First-principles data

With DFT-r2SCAN, we obtain for A15 V3Ge a unit cell volume of 106.2 Å³, a number of atoms in the cell of 8 and a volume per atom of 13.27 Å³.
Calculations on Li5NiN2 [P6/mmm, hexagonal] with DFT-r2SCAN yield a unit cell volume of 86.40 Å³, a number of formula units Z of 1 and a volume per atom of 10.80 Å³.
With DFT-PBE, we obtain for InAlAsSb [Pmm2, orthorhombic] a unit cell volume (4 atoms) of 118.7 Å³ and a volume per atom of 29.66 Å³.
With DFT-r2SCAN, we obtain for Sn2Te5 [C2/m, monoclinic] a unit cell volume (14 atoms) of 515.6 Å³.
Calculations on Zn3SSeTe [Imm2] with DFT-PBEsol yield a unit cell volume of 276.4 Å³, a number of atoms in the cell of 12 and a volume per atom of 23.03 Å³.
Calculations on Zn3In2O6 [P21/m] with DFT-r2SCAN yield a unit cell volume of 551.3 Å³ and a number of formula units Z of 4.
With AM05, we obtain for Li2TaNbO6 [R3, rhombohedral] a unit cell volume (hexagonal axes, 30 atoms) of 319.8 Å³.
With DFT-r2SCAN, we obtain for CeZr3C2N2 [P63mc] a unit cell volume (16 atoms) of 215.7 Å³.
Calculations on K2LiCuTe2 [P-4m2, tetragonal] with r2SCAN+rVV10 yield a unit cell volume of 165.4 Å³, a number of atoms in the cell of 6 and a volume per atom of 27.56 Å³.
With LAK, we obtain for Ge3C5 [P-43m] a unit cell volume of 84.47 Å³ and a number of atoms in the cell of 8.
Calculations on Pd7Au5 [C2/m] with DFT-r2SCAN yield a unit cell volume (Z = 2) of 384.4 Å³ and a volume per atom of 16.02 Å³.
Calculations on AlRu [P4/mmm] with DFT-r2SCAN yield a unit cell volume of 26.52 Å³ and a number of formula units Z of 1.
With EAM (force field), we obtain for Fe2Co3Ni3 [Pmmm, orthorhombic] a unit cell volume (8 atoms) of 89.40 Å³.
With DFT-PBE, we obtain for Pr2NiB10 [Pbam, orthorhombic] a unit cell volume (Z = 2) of 267.8 Å³.
Calculations on NaGeB3 [Cm, monoclinic] with DFT-r2SCAN yield a unit cell volume (Z = 8) of 496.0 Å³ and a volume per atom of 12.40 Å³.
Calculations on BaO4 [P2/m, monoclinic] with rev-vdW-DF2 (remark: doubtful: the cell isn't fully relaxed) yield a unit cell volume (Z = 1) of 77.01 Å³ and a volume per atom of 15.40 Å³.